crystal, space group, theory, mean As-site bond distance (CN = 3) [Å]
Cs2Al2As2S, C2/m, r2SCAN, 2.504